Q: What does DFT (r2SCAN) give for the 99Ru Mössbauer spectrum of rhombohedral Tl₂Zn₃RuF₁₂ in R3̄m?
A: The Ru isomer shift relative to Ru metal is -0.34 mm/s, the Ru Mössbauer quadrupole coupling constant e²qQ is -1.90 mm/s, the V_zz(Ru) is -24.5 ×10²¹ V/m² and the EFG asymmetry parameter η at the Ru site is 0.00.

Task: estimate the DFT (r2SCAN) result for the 99Ru Mössbauer spectrum of orthorhombic GdRuC₂ in Cmcm.
Answer: Ru isomer shift relative to Ru metal -0.17 mm/s, Ru Mössbauer quadrupole coupling constant e²qQ 0.67 mm/s, V_zz(Ru) 8.62 ×10²¹ V/m² and EFG asymmetry parameter η at the Ru site 0.82

Task: estimate the DFT (r2SCAN) result for the 99Ru Mössbauer spectrum of orthorhombic Nb₂RuIr₅ in Pbam.
Answer: Ru isomer shift relative to Ru metal -0.11 mm/s, Ru Mössbauer quadrupole coupling constant e²qQ -0.15 mm/s, V_zz(Ru) -1.89 ×10²¹ V/m² and EFG asymmetry parameter η at the Ru site 0.05

Q: What does DFT (r2SCAN) give for the 99Ru Mössbauer spectrum of cubic LaRuF₆ in Fm3̄m?
A: The Ru isomer shift relative to Ru metal is -0.78 mm/s, the Ru Mössbauer quadrupole coupling constant e²qQ is -1.91 mm/s, the V_zz(Ru) is -24.7 ×10²¹ V/m² and the EFG asymmetry parameter η at the Ru site is 0.00.

Q: What does DFT (r2SCAN) give for the 99Ru Mössbauer spectrum of tetragonal LaTaRu₂ in P4/mmm?
A: The Ru isomer shift relative to Ru metal is -0.02 mm/s, the Ru Mössbauer quadrupole coupling constant e²qQ is 0.28 mm/s, the V_zz(Ru) is 3.64 ×10²¹ V/m² and the EFG asymmetry parameter η at the Ru site is 0.00.

Task: estimate the DFT (r2SCAN) result for the 99Ru Mössbauer spectrum of tetragonal Ca₂Ru₂SnSi in P4mm.
Answer: Ru isomer shift relative to Ru metal -0.45 mm/s, Ru Mössbauer quadrupole coupling constant e²qQ 0.61 mm/s, V_zz(Ru) 7.82 ×10²¹ V/m² and EFG asymmetry parameter η at the Ru site 0.18

Task: estimate the r2SCAN+rVV10 result for the 99Ru Mössbauer spectrum of tetragonal Cs₂RuCl₄F₂ in I4/mmm.
Answer: Ru isomer shift relative to Ru metal -0.30 mm/s, Ru Mössbauer quadrupole coupling constant e²qQ 1.27 mm/s, V_zz(Ru) 16.4 ×10²¹ V/m² and EFG asymmetry parameter η at the Ru site 0.00

Q: What does DFT (r2SCAN) give for the 99Ru Mössbauer spectrum of tetragonal Gd₂RuOsP₂O₂ in P4̄m2?
A: The Ru isomer shift relative to Ru metal is -0.40 mm/s, the Ru Mössbauer quadrupole coupling constant e²qQ is 0.46 mm/s, the V_zz(Ru) is 5.88 ×10²¹ V/m² and the EFG asymmetry parameter η at the Ru site is 0.00.

Q: What does DFT (r2SCAN) give for the 99Ru Mössbauer spectrum of monoclinic Tm₅Ru₂ in C2/c?
A: The Ru isomer shift relative to Ru metal is 0.30 mm/s, the Ru Mössbauer quadrupole coupling constant e²qQ is 0.37 mm/s, the V_zz(Ru) is 4.81 ×10²¹ V/m² and the EFG asymmetry parameter η at the Ru site is 0.54.

Task: estimate the DFT (r2SCAN) result for the 99Ru Mössbauer spectrum of rhombohedral Sc₄Co₂Ru in R3̄m.
Answer: Ru isomer shift relative to Ru metal 0.00 mm/s, Ru Mössbauer quadrupole coupling constant e²qQ 0.19 mm/s, V_zz(Ru) 2.42 ×10²¹ V/m² and EFG asymmetry parameter η at the Ru site 0.00

Q: What does DFT (r2SCAN) give for the 99Ru Mössbauer spectrum of Zr3RuGa3Ge2 in P-62m?
A: The Ru isomer shift relative to Ru metal is -0.26 mm/s, the Ru Mössbauer quadrupole coupling constant e²qQ is 0.16 mm/s, the V_zz(Ru) is 2.12 ×10²¹ V/m² and the EFG asymmetry parameter η at the Ru site is 0.00.

Task: estimate the DFT (r2SCAN) result for the 99Ru Mössbauer spectrum of VRu2Zn in Fm-3m.
Answer: Ru isomer shift relative to Ru metal -0.21 mm/s and Ru Mössbauer quadrupole coupling constant e²qQ 0.00 mm/s

Q: What does DFT (r2SCAN) give for the 99Ru Mössbauer spectrum of hexagonal MnRu₃ in P6₃/mmc?
A: The Ru isomer shift relative to Ru metal is 0.02 mm/s, the Ru Mössbauer quadrupole coupling constant e²qQ is -0.09 mm/s, the V_zz(Ru) is -1.13 ×10²¹ V/m² and the EFG asymmetry parameter η at the Ru site is 0.77.

Task: estimate the DFT (r2SCAN) result for the 99Ru Mössbauer spectrum of tetragonal Ti₆MoRu in I4/mmm.
Answer: Ru isomer shift relative to Ru metal 0.13 mm/s, Ru Mössbauer quadrupole coupling constant e²qQ 0.12 mm/s, V_zz(Ru) 1.53 ×10²¹ V/m² and EFG asymmetry parameter η at the Ru site 0.00

Q: What does r2SCAN+rVV10 give for the 99Ru Mössbauer spectrum of Ru(NH3)4(HSO3)2 in P21/c?
A: The Ru isomer shift relative to Ru metal is -0.49 mm/s, the Ru Mössbauer quadrupole coupling constant e²qQ is -0.13 mm/s, the V_zz(Ru) is -1.65 ×10²¹ V/m² and the EFG asymmetry parameter η at the Ru site is 0.58.

Task: estimate the DFT (r2SCAN) result for the 99Ru Mössbauer spectrum of Y2MgRu2 in C2/c.
Answer: Ru isomer shift relative to Ru metal 0.13 mm/s, Ru Mössbauer quadrupole coupling constant e²qQ 0.19 mm/s, V_zz(Ru) 2.44 ×10²¹ V/m² and EFG asymmetry parameter η at the Ru site 0.56